DFT results

Task: estimate the PBEsol+DMFT result for TiNb7 (P4/mmm, no. 123).
Answer: linear specific heat coefficient γ 37.688 mJ/(mol K²)
Measurements on Nb0.875Ti0.125 (alloy, Im-3m) find a Sommerfeld coefficient of 8.9 mJ/(mol K²).

Task: estimate the PBEsol+DMFT result for Ba3NiRu2Ir3Sb6 (F222, no. 22).
Answer: linear specific heat coefficient γ 23.84 mJ/(mol K²)

Q: What does PBEsol+DMFT give for NiAl (Imma, no. 74)?
A: The linear specific heat coefficient γ is 1.276 mJ/(mol K²).

Q: What does PBEsol+DMFT give for WRu4Al3 (P4/mmm)?
A: The linear specific heat coefficient γ is 5.728 mJ/(mol K²).

Q: What does PBEsol+DMFT give for the (0001) surface of Nb4W3 (R-3m) (6.5 Å film)?
A: The linear specific heat coefficient γ is 32.585 mJ/(mol K²).

Q: What does PBEsol+DMFT give for CaRh3GaGe (P-6m2)?
A: The linear specific heat coefficient γ is 6.804 mJ/(mol K²).

Task: estimate the PBEsol+DMFT result for Ni2GaS3 (Cm, no. 8).
Answer: linear specific heat coefficient γ 11.106 mJ/(mol K²)

Q: What does PBEsol+DMFT give for TaRh (P4/mmm, no. 123)?
A: The linear specific heat coefficient γ is 3.502 mJ/(mol K²).